Computed values

Calculations on Ga-site Al in Hf2GaAs3 [P-4m2, No. 115] (1 in 8) with r2SCAN yield a substitution energy E_sub of -0.05 eV.
With r2SCAN + spin-orbit coupling, we obtain for electron carriers in TlHg5Cl11 [C2/m, No. 12] a S at carrier concentration 1e+18 cm⁻³ and T = 300 K of -452 μV/K, a S at carrier concentration 1e+19 cm⁻³ and T = 300 K of -258 μV/K and a S at carrier concentration 1e+20 cm⁻³ and T = 300 K of -94 μV/K.
With r2SCAN+rVV10, we obtain for RbHoSe4 [P4/nbm] an enthalpy of formation of -1.37 eV atom⁻¹.
Calculations on TaNi glass (atomic ratio Ta:Ni = 65:35) with r2SCAN (remark: a learned potential made the glass) yield a Kubo–Greenwood ρdc at 300 K of 159 uOhm cm.